Calculated properties

Bi2MgPdO6 (P21/c) was studied in r2SCAN, where its number of electrons in occupied 2p states per O atom equals 5.0 and its centroid of the occupied O 2p PDOS (E_VBM = 0) equals -3.12 eV. hexagonal rubidium palladium arsenide Rb5PdAs2 (P63/mmc, hexagonal) was studied in r2SCAN+rVV10, where its number of electrons in occupied 4p states per As atom equals 4.5 and its E_F-referenced center of mass of the occupied As 4p partial DOS equals -1.36 eV. Within r2SCAN, rhombohedral La-Y-Cu compound La2YCu9 (R-3m, rhombohedral) is found to have a number of electrons in occupied 5d states per La atom of 2.7, an E_F-referenced center of mass of the occupied La 5d partial DOS of -2.43 eV, a number of electrons in occupied 4f states per La atom of 0.2, an E_F-referenced center of mass of the occupied La 4f partial DOS of -1.93 eV, a number of electrons in occupied 4d states per Y atom of 2.1 and an E_F-referenced center of mass of the occupied Y 4d partial DOS of -2.61 eV. orthorhombic C2H12N6O6S2Zn (Fdd2, orthorhombic) was studied in r2SCAN+rVV10, where its number of electrons in occupied 3d states per Zn atom equals 9.9, its centroid of the occupied Zn 3d PDOS (E_VBM = 0) equals -4.73 eV, its number of electrons in occupied 2p states per C atom equals 1.8, its centroid of the occupied C 2p PDOS (E_VBM = 0) equals -6.39 eV, its number of electrons in occupied 2p states per O atom equals 5.0 and its centroid of the occupied O 2p PDOS (E_VBM = 0) equals -3.32 eV. hexagonal La-Mg-Tl compound LaMgTl (P-62m, hexagonal) was studied in r2SCAN, where its number of electrons in occupied 6p states per Tl atom equals 2.9 and its E_F-referenced center of mass of the occupied Tl 6p partial DOS equals -1.65 eV. rhombohedral sodium actinium tungsten oxide NaAc2WO6 (R-3, rhombohedral) was studied in r2SCAN+U, where its number of electrons in occupied 6d states per Ac atom equals 1.1, its centroid of the occupied Ac 6d PDOS (E_VBM = 0) equals -4.59 eV, its number of electrons in occupied 5f states per Ac atom equals 0.4, its centroid of the occupied Ac 5f PDOS (E_VBM = 0) equals -4.07 eV, its number of electrons in occupied 5d states per W atom equals 3.2 and its centroid of the occupied W 5d PDOS (E_VBM = 0) equals -5.28 eV. TiPt5Al (P4/mmm) was studied in r2SCAN, where its number of electrons in occupied 3d states per Ti atom equals 2.7, its E_F-referenced center of mass of the occupied Ti 3d partial DOS equals -2.84 eV, its number of electrons in occupied 5d states per Pt atom equals 9.0, its E_F-referenced center of mass of the occupied Pt 5d partial DOS equals -3.44 eV, its number of electrons in occupied 3p states per Al atom equals 2.3 and its E_F-referenced center of mass of the occupied Al 3p partial DOS equals -3.87 eV. Within r2SCAN+rVV10, C16H16BrNO (P21) is found to have a number of electrons in occupied 2p states per C atom of 2.8, a centroid of the occupied C 2p PDOS (E_VBM = 0) of -4.63 eV, a number of electrons in occupied 1s states per H atom of 0.7, a centroid of the occupied H 1s PDOS (E_VBM = 0) of -5.46 eV, a number of electrons in occupied 2p states per O atom of 4.7 and a centroid of the occupied O 2p PDOS (E_VBM = 0) of -3.30 eV. Within r2SCAN+rVV10, C15H13BrN2O (P21) is found to have a number of electrons in occupied 2p states per C atom of 2.8, a centroid of the occupied C 2p PDOS (E_VBM = 0) of -4.59 eV, a number of electrons in occupied 1s states per H atom of 0.7, a centroid of the occupied H 1s PDOS (E_VBM = 0) of -5.74 eV, a number of electrons in occupied 2p states per O atom of 4.7 and a centroid of the occupied O 2p PDOS (E_VBM = 0) of -2.77 eV. Within r2SCAN, Sc4Pd2AuZn (R-3m) is found to have a number of electrons in occupied 3d states per Zn atom of 9.9 and an E_F-referenced center of mass of the occupied Zn 3d partial DOS of -7.31 eV. Within r2SCAN, CuCdGaS3 (Cm) is found to have a number of electrons in occupied 3d states per Cu atom of 9.8, a centroid of the occupied Cu 3d PDOS (E_VBM = 0) of -1.72 eV, a number of electrons in occupied 4d states per Cd atom of 10, a centroid of the occupied Cd 4d PDOS (E_VBM = 0) of -9.07 eV, a number of electrons in occupied 4s states per Ga atom of 1.0 and a centroid of the occupied Ga 4s PDOS (E_VBM = 0) of -8.84 eV. Within r2SCAN, orthorhombic Mg-Ga-Sn compound Mg6GaSn2 (Immm, orthorhombic) is found to have a number of electrons in occupied 5p states per Sn atom of 4.5 and an E_F-referenced center of mass of the occupied Sn 5p partial DOS of -2.09 eV. Within r2SCAN, rhombohedral Sr-Rh-Cu compound Sr2Rh5Cu12 (R-3m, rhombohedral) is found to have a number of electrons in occupied 4d states per Rh atom of 8.5, an E_F-referenced center of mass of the occupied Rh 4d partial DOS of -2.57 eV, a number of electrons in occupied 3d states per Cu atom of 9.8 and an E_F-referenced center of mass of the occupied Cu 3d partial DOS of -2.74 eV. hexagonal Ca-Pd-Zn compound CaPd3Zn2 (P6/mmm, hexagonal) was studied in r2SCAN, where its number of electrons in occupied 4d states per Pd atom equals 9.6, its E_F-referenced center of mass of the occupied Pd 4d partial DOS equals -2.92 eV, its number of electrons in occupied 3d states per Zn atom equals 10 and its E_F-referenced center of mass of the occupied Zn 3d partial DOS equals -7.31 eV. WNi5Rh6 (C2/m) was studied in r2SCAN, where its number of electrons in occupied 5d states per W atom equals 4.7, its E_F-referenced center of mass of the occupied W 5d partial DOS equals -3.69 eV, its number of electrons in occupied 3d states per Ni atom equals 8.7, its E_F-referenced center of mass of the occupied Ni 3d partial DOS equals -2.13 eV, its number of electrons in occupied 4d states per Rh atom equals 8.3 and its E_F-referenced center of mass of the occupied Rh 4d partial DOS equals -3.04 eV. orthorhombic (N2H6)(AsF3)F2 (Ama2, orthorhombic) was studied in r2SCAN+rVV10, where its number of electrons in occupied 1s states per H atom equals 0.4, its centroid of the occupied H 1s PDOS (E_VBM = 0) equals -6.16 eV, its number of electrons in occupied 2p states per F atom equals 5.6 and its centroid of the occupied F 2p PDOS (E_VBM = 0) equals -2.47 eV. monoclinic Pb2MnSbO8 (C2/m, monoclinic) was studied in r2SCAN, where its number of electrons in occupied 5s states per Sb atom equals 0.7, its E_F-referenced center of mass of the occupied Sb 5s partial DOS equals -9.26 eV, its number of electrons in occupied 5p states per Sb atom equals 1.0, its E_F-referenced center of mass of the occupied Sb 5p partial DOS equals -5.73 eV, its number of electrons in occupied 2p states per O atom equals 5.0 and its E_F-referenced center of mass of the occupied O 2p partial DOS equals -3.64 eV. Within r2SCAN+rVV10, orthorhombic radium lead selenide RaPb4Se5 (Immm, orthorhombic) is found to have a number of electrons in occupied 6s states per Pb atom of 2.0, a centroid of the occupied Pb 6s PDOS (E_VBM = 0) of -7.31 eV, a number of electrons in occupied 6p states per Pb atom of 1.6, a number of electrons in occupied 4p states per Se atom of 4.8 and a centroid of the occupied Se 4p PDOS (E_VBM = 0) of -1.95 eV. orthorhombic zinc tin oxide Zn3Sn2O7 (Cmc21, orthorhombic) was studied in r2SCAN, where its number of electrons in occupied 3d states per Zn atom equals 9.9, its centroid of the occupied Zn 3d PDOS (E_VBM = 0) equals -4.30 eV, its number of electrons in occupied 5s states per Sn atom equals 0.6, its centroid of the occupied Sn 5s PDOS (E_VBM = 0) equals -6.60 eV, its number of electrons in occupied 5p states per Sn atom equals 0.9 and its centroid of the occupied Sn 5p PDOS (E_VBM = 0) equals -4.11 eV. triclinic cerium cadmium arsenide Ce3Cd2As6 (P-1, triclinic) was studied in r2SCAN, where its number of electrons in occupied 5d states per Ce atom equals 2.1, its number of electrons in occupied 4f states per Ce atom equals 1.2, its E_F-referenced center of mass of the occupied Ce 4f partial DOS equals -0.35 eV, its number of electrons in occupied 4d states per Cd atom equals 10, its E_F-referenced center of mass of the occupied Cd 4d partial DOS equals -9.34 eV and its number of electrons in occupied 4s states per As atom equals 1.6. Within r2SCAN, tetragonal ZrGeO4 (I41/a, tetragonal) is found to have a number of electrons in occupied 2p states per O atom of 5.0 and a centroid of the occupied O 2p PDOS (E_VBM = 0) of -2.48 eV. SrAuIn2 (Cmcm) was studied in r2SCAN, where its number of electrons in occupied 5d states per Au atom equals 9.6, its E_F-referenced center of mass of the occupied Au 5d partial DOS equals -4.95 eV, its number of electrons in occupied 5s states per In atom equals 1.3, its E_F-referenced center of mass of the occupied In 5s partial DOS equals -5.52 eV, its number of electrons in occupied 5p states per In atom equals 2.4 and its E_F-referenced center of mass of the occupied In 5p partial DOS equals -2.64 eV. rhombohedral Ca12As6N (R-3, rhombohedral) was studied in r2SCAN+rVV10, where its number of electrons in occupied 4s states per As atom equals 1.8, its E_F-referenced center of mass of the occupied As 4s partial DOS equals -10.99 eV, its number of electrons in occupied 4p states per As atom equals 4.9, its E_F-referenced center of mass of the occupied As 4p partial DOS equals -2.88 eV, its number of electrons in occupied 2p states per N atom equals 4.9 and its E_F-referenced center of mass of the occupied N 2p partial DOS equals -3.13 eV. Within r2SCAN+U, monoclinic LaCoAsO6 (C2, monoclinic) is found to have a number of electrons in occupied 4s states per As atom of 0.6, a centroid of the occupied As 4s PDOS (E_VBM = 0) of -8.97 eV, a number of electrons in occupied 4p states per As atom of 1.1, a centroid of the occupied As 4p PDOS (E_VBM = 0) of -5.30 eV, a number of electrons in occupied 2p states per O atom of 4.8 and a centroid of the occupied O 2p PDOS (E_VBM = 0) of -2.65 eV.